cubic Li2AuBi (space group F-43m) was studied in r²SCAN+rVV10, where its theoretical density equals 9.25 g/cm^3, its energy relative to the most stable decomposition products equals 15 meV/atom, its cohesive energy equals 2.85 eV per atom and its density of states at the Fermi energy equals 0.10 per eV per atom. AcTh2BiSb2 (space group P-3m1) was studied in PBEsol with the coupling to phonons, where its Sommerfeld coefficient equals 10.88 mJ/(mol K²).